According to DFT (r2SCAN), Ca2PtIn8 (space group P4/mmm, tetragonal) has a N(EF) of 0.35 per eV per atom.
At the DFT (r2SCAN) level, the (110) surface of Ca2ZrTiGe2O10 (space group P-1) (ending in O over O, O, O and Ca2ZrTiGe2O2) shows an outward displacement of the outermost O atoms relative to the slab centre of -0.19 angstrom.
At the DFT (PBEsol) level, AgScTe2 (space group I-42d) shows a ΔHf of -0.59 eV per atom.
According to r2SCAN+rVV10, C2H4F2O6Pb2S2 (space group C2/c) has a B0 of 49 GPa.
At the DFT (PBEsol) level, orthorhombic AgCNS (space group Pnnm) (+2% uniaxial strain along [001], other dimensions held) shows a hole effective mass mh* harmonically averaged over directions of 0.746 m_0, a ΔE vs. the undeformed cell of 0.296 meV atom⁻¹ and an axial stress under uniaxial loading (tensile positive) of 0.413 GPa.
According to DFT (r2SCAN), Co7Ni2 (space group P-31m, trigonal) has a mass per unit volume of 9.17 g/cm^3, an E_compound − E_competing phases of 31 meV atom⁻¹, an atomization energy per atom of 4.67 eV per atom and a density of states at the Fermi energy of 0.88 per eV per atom.
According to DFT (r2SCAN), HfNi12Al3 (space group P4/mmm) has a total spin magnetic moment with spin-orbit coupling of 2.24 μB per formula unit.
At the r2SCAN+rVV10 level, C6H14N8NiO2 (space group P21/c, monoclinic) shows a ΔE_hull of 271 meV atom⁻¹, an atomization energy per atom of 4.25 eV per atom and a mass per unit volume of 1.82 g/cm^3.
At the hybrid DFT (HSE06) level, Fe2GaC (space group P-6m2) (-3% biaxial strain in the (10-10) plane, other dimensions held) shows a theoretical band gap Eg of 0.00 eV.
According to DFT (r2SCAN), elpasolite K2NaScF6 (space group Fm-3m, cubic) has an elastic tensor component C11 of 101 GPa, an elastic tensor component C12 of 21.2 GPa and an elastic tensor component C44 of 21.9 GPa.
At the r2SCAN+rVV10 level, Rb3LaBr6 (space group P21/c, monoclinic) shows an EFG Vzz (La) of -1.50 ×10²¹ V/m², a lanthanum electric field gradient (EFG) asymmetry parameter of 0.96, a La quadrupolar coupling magnitude of 7.49 MHz and a position of the highest-frequency peak in the lanthanum NQR spectrum of 1.45 MHz.
According to r2SCAN+rVV10, BaAgAs (space group P-6m2, hexagonal) has a ΔE_hull of 9 meV atom⁻¹, an atomization energy per atom of 3.76 eV per atom and a mass per unit volume of 6.48 g/cm^3.
According to r2SCAN+rVV10, ErYNCl3 (space group C2/m, monoclinic) has a VB1–VB2 splitting of 0.48 eV.
At the DFT (r2SCAN) level, MnIrGe (space group P-62m, hexagonal) shows an elastic tensor component C11 of 301 GPa, an elastic tensor component C12 of 154 GPa, an elastic tensor component C13 of 118 GPa, an elastic tensor component C33 of 237 GPa and an elastic tensor component C44 of 70.3 GPa.
At the r2SCAN with HSE06 band edges level, a Nb_Mo center in MoO3 (space group P63/m, hexagonal) shows a zero-phonon line for electron capture in charge state 0 of 2.63 eV, a lattice relaxation energy for electron capture by the 0 charge state of 1.07 eV, a mean energy of the phonons coupled to electron capture by a center of charge 0 of 67 meV, a classical barrier for nonradiative electron capture in the 0 charge state of 0.57 eV and an emission peak energy for radiative electron capture in charge state 0 of 1.56 eV.
At the hybrid DFT (HSE06) level, Zr2Co2Ni (space group Immm, orthorhombic) (remark: doubtful: it relaxed to a cell whose proportions differ from the given one's by over 8%) shows a mean atomic volume of 15.0 Å³/atom.
At the r2SCAN+rVV10 level, C7H11MnN5O7 (space group P-1, triclinic) shows an elastic tensor component C44 of 10.5 GPa, an elastic tensor component C55 of 10.3 GPa, an elastic tensor component C66 of 5.7 GPa, an elastic tensor component C14 of -1.0 GPa, an elastic tensor component C15 of -5.3 GPa and an elastic tensor component C16 of 0.4 GPa.
At the HSE06 with spin-orbit coupling where it matters level, olivine LiInGeO4 (carriers: electrons) shows a CBM effective mass of 0.35 m_0.
According to DFT (r2SCAN), B2 MgAu has a theoretical fundamental gap including spin–orbit effects of 0.00 eV.
According to DFT (r2SCAN), Y2PtAuAl4 (space group Amm2, orthorhombic) has an Y-4d N(EF) per eV per Y atom of 0.44, a Pt-5d N(EF) per eV per Pt atom of 0.098, an Au-5d N(EF) per eV per Au atom of 0.048 and an Al-3p N(EF) per eV per Al atom of 0.16.
According to DFT (r2SCAN), KSc(SeO3)2 (space group Pnma, orthorhombic) has an EFG Vzz (K) of 1.85 ×10²¹ V/m², a potassium electric field gradient (EFG) asymmetry parameter of 0.05, a K quadrupolar coupling magnitude of 2.70 MHz, a position of the highest-frequency peak in the potassium NQR spectrum of 1.35 MHz, an EFG Vzz (Sc) of 0.77 ×10²¹ V/m² and a scandium electric field gradient (EFG) asymmetry parameter of 0.80.
At the r2SCAN+rVV10 level, La3GeBi (space group Cmcm, orthorhombic) shows an elastic tensor component C11 of 89.0 GPa, an elastic tensor component C12 of 33.0 GPa, an elastic tensor component C13 of 28.0 GPa, an elastic tensor component C22 of 49.5 GPa, an elastic tensor component C23 of 31.7 GPa and an elastic tensor component C33 of 117 GPa.
At the r2SCAN+rVV10 shifted to the HSE06 gap level, C8H12Cl3N5Os (space group C2/c) shows a direct absorption edge (α = 1 μm⁻¹) of 3.32 eV, a theoretical absorption onset relative to the band gap of 0.03 eV, a linear absorption coefficient (direct transitions, 589 nm) of 0.00 per μm and a theoretical maximum power conversion efficiency of a 0.5 μm thick solar cell from direct absorption of 1.7 %.
At the PET-OMat-S (machine-learned potential) level, a V_Te^0 center (8-fold site) in K6MnTe4 (space group P63mc, hexagonal) (relative to the pure elements, supercell of 44 atoms) shows an E_f of 3.20 eV.
According to r2SCAN+U, Ni3Sn2V(PO4)6 (space group R3, rhombohedral) has a mean Bader atomic volume of nickel of 8.8 Å³, a mean Bader atomic volume of tin of 11.0 Å³, a mean Bader atomic volume of vanadium of 7.1 Å³, a mean Bader atomic volume of phosphorus of 2.9 Å³ and a mean Bader atomic volume of oxygen of 14.8 Å³.
According to r2SCAN with HSE06 band edges, a V_Si center in chalcopyrite BeSiAs2 (space group I-42d, tetragonal) (remark: further charges may be stable) has a ZPL for capture of a valence-band hole (initial charge state -2) of 1.15 eV, a lattice relaxation energy for hole capture by the -2 charge state of 0.13 eV, a mean phonon energy Eph for capture of a hole by the -2 charge state of 35 meV, a lower bound on the electron–phonon coupling strength (Huang–Rhys S) for hole capture at defect charge -2 of 3.7, a classical hole capture barrier from the configuration coordinate diagram (initial charge -2) of 2.01 eV and a peak photon energy emitted if hole capture by the -2 charge state is radiative of 1.02 eV.
According to DFT (r2SCAN), Cd2HgMnS4 (space group R3m) (remark: not the ground state) has a mean atomic volume of 24.8 Å³/atom.
At the r2SCAN+U level, KPuO2 (space group R-3m, rhombohedral) shows a maximum spin moment within an atomic sphere of 4.41 μB.
At the DFT (r2SCAN) level, YFeSi (space group P4/nmm, tetragonal) shows an average Y vibrational frequency ωav of 145 cm-1, an average Fe vibrational frequency ωav of 180 cm-1 and an average Si vibrational frequency ωav of 281 cm-1.
At the r2SCAN+rVV10 level, CsTlSnSe3 (space group C2/m, monoclinic) shows a first-neighbor distance r(Sn–Se) of 2.47 angstrom, a first-neighbor distance r(Tl–Se) of 3.08 angstrom and a first-neighbor distance r(Cs–Se) of 3.58 angstrom.
At the DFT (r2SCAN) level, a Na_Ca center in Ca2Nb2O7 (space group C2/m, monoclinic) (1 in every 6 substituted) shows a total magnetization of the cell of 1 μB and a max. atomic spin moment ms of 0.138 μB.
According to r2SCAN+U, Ca2CrNbO6 (space group P21/c, monoclinic) has a theoretical band gap Eg of 2.46 eV.